Simulation summary

r2SCAN+rVV10 gives VAu$_2$Sb in I4/mmm, No. 139 a volume of the unit cell (Z = 2) of 153.0 Å³ and a volume per atom of 19.12 Å³.

r2SCAN+D3(BJ) predicts that SiSe2 in C2/c has a volume of the unit cell of 336.3 Å³, a number of formula units Z of 4 and a volume per atom of 28.03 Å³.

r2SCAN gives Ag$_2$Co$_4$MoTi in P-4m2, No. 115 a volume of the conventional unit cell of 103.6 Å³, a number of atoms in the cell of 8 and a volume per atom of 12.94 Å³.

BEEF-vdW gives ordered Ge$_{1.5}$Sn$_{1.5}$C in R3m, No. 160 a volume of the conventional unit cell (hexagonal axes, 24 atoms) of 507.4 Å³.

PBEsol gives CdYZn4 in P6/mmm a unit-cell volume (6 atoms) of 106.2 Å³.

r2SCAN+U gives NaCrF4 in P21/c a unit cell volume (24 atoms) of 297.8 Å³ and a volume per atom of 12.41 Å³.

r2SCAN gives Mg$_3$Na$_2$F$_8$ in C2/m, No. 12 a cell volume V (26 atoms) of 322.4 Å³.

r2SCAN gives CdTe in P63/mmc a unit cell volume of 113.9 Å³ and a number of atoms in the cell of 4.

r2SCAN gives V$_{16}$NiBi$_{15}$O$_{64}$ in I-4m2, No. 119 a unit-cell volume of 2703 Å³, a number of formula units Z of 2 and a volume per atom of 14.08 Å³.

PBE predicts that Ga2GeSiO7 in Cm (remark: doubtful: it relaxed to a cell whose proportions differ from the given one's by over 8%) has a unit-cell volume of 253.9 Å³, a number of atoms in the cell of 22 and a volume per atom of 11.54 Å³.

r2SCAN predicts that Fe$_2$VTi$_3$P$_3$ in Amm2, No. 38 has a unit-cell volume of 230.2 Å³, a number of formula units Z of 2 and a volume per atom of 12.79 Å³.

PBE predicts that WHfC$_2$ in P4/mmm, No. 123 has a volume of the conventional unit cell (Z = 1) of 45.40 Å³.

HSE06 predicts that CrNbO4 in I41md has a unit cell volume of 259.0 Å³ and a number of formula units Z of 4.

rMS-RPBEl predicts that La3AgO6 in P2/m has a unit cell volume (10 atoms) of 157.8 Å³.

r2SCAN predicts that Cu$_2$CdSrAs$_2$ in P-3m1, No. 164 has a unit cell volume (6 atoms) of 118.3 Å³.

HSE06 predicts that SnRu$_4$La$_4$GeSi$_2$ in I4mm, No. 107 has a unit-cell volume of 541.1 Å³ and a number of atoms in the cell of 24.

r2SCAN gives ordered ZnSe$_{0.5}$Te$_{0.5}$ in P3m1, No. 156 a cell volume of 102.6 Å³ and a number of atoms in the cell of 4.

PBEsol gives ZnAuSr$_2$ in R3m, No. 160 a cell volume V (hexagonal axes, 12 atoms) of 401.7 Å³.

PBEsol gives WTaN in P4/nmm, No. 129 a unit-cell volume of 73.53 Å³, a number of atoms in the cell of 6 and a volume per atom of 12.25 Å³.

r2SCAN gives ZnSc$_4$S$_2$ in I4/mmm, No. 139 a cell volume (Z = 2) of 273.6 Å³ and a volume per atom of 19.54 Å³.

PBEsol predicts that V$_2$ZrN$_3$ in Immm, No. 71 has a cell volume of 115.9 Å³, a number of formula units Z of 2 and a volume per atom of 9.656 Å³.

r2SCAN predicts that Lu3AgO6 in P-1 has a volume of the conventional unit cell of 127.8 Å³ and a number of formula units Z of 1.

PET-OMat-S (machine-learned potential) gives NiCoMn$_2$P$_2$ in P2$_1$/m, No. 11 a cell volume V (Z = 2) of 136.1 Å³.

r2SCAN predicts that Eu$_2$OI$_2$ in Ibam, No. 72 has a conventional cell volume of 615.2 Å³, a number of formula units Z of 4 and a volume per atom of 30.76 Å³.

SOGGA predicts that AgMg$_2$BaSi in I4mm, No. 107 has a volume of the unit cell of 241.9 Å³, a number of formula units Z of 2 and a volume per atom of 24.19 Å³.

PBEsol predicts that FeSrGe in P4/nmm, No. 129 (remark: not the ground state) has a cell volume V (6 atoms) of 136.0 Å³.

rigid-ion Morse (force field) gives ordered Ge$_{0.5}$Si$_{0.5}$O$_2$ in Imm2, No. 44 a conventional cell volume (24 atoms) of 469.6 Å³.

HSE06 gives Ga$_4$P$_3$Sb in I-42m, No. 121 a unit cell volume of 356.4 Å³, a number of formula units Z of 2 and a volume per atom of 22.28 Å³.

r2SCAN+rVV10 predicts that C$_{20}$H$_8$S$_2$ in P2$_1$/c, No. 14 has a unit-cell volume (Z = 2) of 625.2 Å³ and a volume per atom of 10.42 Å³.

PBE+D3(BJ) predicts that ordered InP$_{0.2}$As$_{0.8}$ in R3m, No. 160 has a volume of the conventional unit cell (hexagonal axes, 30 atoms) of 847.9 Å³ and a volume per atom of 28.26 Å³.

PET-OMat-S (machine-learned potential) predicts that Tm2PdPtSb2 in P-4m2 has a cell volume (6 atoms) of 140.9 Å³.

PBE predicts that Bi2O6ScTi in I4/m has a cell volume of 256.9 Å³, a number of formula units Z of 2 and a volume per atom of 12.84 Å³.